When monoclinic AlInHg2Cl4 (space group Cm) is calculated with r2SCAN+rVV10, the electron m* (∥ b) is 0.44 m0, the effective mass of conduction electrons along a direction inclined 7° to the reciprocal lattice vector a* is 0.74 m0 and the electron m* at 7° relative to the c axis is 2.0 m0.
When monoclinic FeO (space group C2/c) is calculated with r2SCAN+U, the m_e* at 14° from a is 0.33 m0, the electron m* (∥ b) is 0.34 m0 and the effective electron mass at 14° to the ab-plane normal is 0.35 m0.
When monoclinic PdCu3Br8 (space group C2/m) is calculated with r2SCAN+rVV10, the electron m* (∥ b) is 2.8 m0 and the m_e*[001] is 6.4 m0.
When trigonal IrGaInO6 (space group P-31c) is calculated with r2SCAN, the electron mass m* in the basal (ab) plane is 2.1 m0 and the m_e*[001] is 4.3 m0.
We ran r2SCAN on Tl3MnSb2S6 (space group P-1) and found that its electron effective mass along an axis tilted 20 degrees from [011] is 0.57 m0, its effective mass of conduction electrons along a direction inclined 3° to the reciprocal lattice vector a* is 2.2 m0 and its electron effective mass along an axis tilted 13 degrees from [01−1] is 5.1 m0.
When orthorhombic LaHP2O7·3H2O (space group Aea2) is calculated with r2SCAN+rVV10, the electron effective mass along a is 12 m0, the m_e*[001] is 12 m0 and the electron m* (∥ b) is 34 m0.
We ran r2SCAN on monoclinic ZnNa3B5O10 (space group P21/c) and found that its electron effective mass along [10−1] is 0.50 m0, its electron effective mass along an axis tilted 12 degrees from [101] is 0.59 m0 and its electron m* (∥ b) is 0.61 m0.
When GaSe (phase not stated) is measured, the electron mass is 0.5 m_e (in the basal plane). We ran r2SCAN+rVV10 on GaSe (space group C2/m) and found that its electron m* (∥ b) is 0.22 m0, its effective electron mass at 4° to the ab-plane normal is 0.35 m0 and its m_e* at 4° from a is 0.43 m0.
When monoclinic Ge4SiS6 (space group Cc) is calculated with r2SCAN+rVV10, the effective electron mass at 8° to the ab-plane normal is 0.50 m0, the electron m* (∥ b) is 2.2 m0 and the m_e* at 8° from a is 4.2 m0.
When monoclinic NbYO4 (space group C2/m) is calculated with r2SCAN, the electron m* (∥ b) is 0.81 m0, the electron effective mass along an axis tilted 19 degrees from [101] is 1.5 m0 and the electron effective mass along an axis tilted 17 degrees from [10−1] is 2.8 m0.
We ran r2SCAN on hexagonal LiKS (space group P63/mmc) and found that its electron mass m* in the basal (ab) plane is 0.50 m0 and its m_e*[001] is 0.26 m0.
When monoclinic C10H8N4O2 (space group P21/c) is calculated with r2SCAN+rVV10, the electron m* at 4° relative to the c axis is 17 m0 and the effective mass of conduction electrons along a direction inclined 4° to the reciprocal lattice vector a* is 45 m0.
We ran r2SCAN+rVV10 on Li2TlAsBr6 (space group R-3) and found that its electron mass m* in the basal (ab) plane is 0.92 m0 and its m_e*[001] is 0.71 m0.
When monoclinic TiUNa2N4 (space group P2/m) is calculated with r2SCAN, the electron m* (∥ b) is 0.79 m0, the m_e* at 4° from a is 1.5 m0 and the effective electron mass at 4° to the ab-plane normal is 8.5 m0.
We ran r2SCAN+rVV10 on Tl3LaEr2Te6 (space group C2/m) and found that its electron effective mass along a is 0.41 m0, its electron m* (∥ b) is 0.69 m0 and its electron effective mass perpendicular to the ab plane is 2.4 m0.
We ran r2SCAN on orthorhombic Hg2NaF5 (space group Cmcm) and found that its m_e*[001] is 0.49 m0, its electron effective mass along a is 0.52 m0 and its electron m* (∥ b) is 0.56 m0.
We ran r2SCAN+U on trigonal UMgCsBr6 (space group P-31c) and found that its electron mass m* in the basal (ab) plane is 4.2 m0.
When monoclinic V2O3F3 (space group C2) is calculated with r2SCAN+U, the electron effective mass along an axis tilted 5 degrees from [10−1] is 1.8 m0, the electron effective mass along an axis tilted 7 degrees from [101] is 5.6 m0 and the electron m* (∥ b) is 6.0 m0.
When orthorhombic ZnNiVO9P2 (space group Pnma) is calculated with r2SCAN+U, the electron m* (∥ b) is 3.0 m0.
We ran r2SCAN on rhombohedral Sr7SnB6O18 (space group R-3) and found that its electron mass m* in the basal (ab) plane is 0.68 m0 and its m_e*[001] is 0.66 m0.
When CaFe2O4-type La2BaO4 is calculated with r2SCAN, the electron m* (∥ b) is 0.67 m0, the m_e*[001] is 0.93 m0 and the electron effective mass along a is 1.3 m0.
When hexagonal RaGeTeO6 (space group P-6c2) is calculated with r2SCAN, the electron mass m* in the basal (ab) plane is 0.42 m0 and the m_e*[001] is 0.54 m0.
We ran r2SCAN+U on monoclinic Mo2Ca3O7 (space group Cc) and found that its m_e*[001] is 5.7 m0, its electron m* (∥ b) is 6.3 m0 and its electron effective mass along a is 32 m0.
We ran r2SCAN on tetragonal MnBa2Se2F2 (space group P-4m2) and found that its electron mass m* in the basal (ab) plane is 0.63 m0 and its m_e*[001] is 2.8 m0.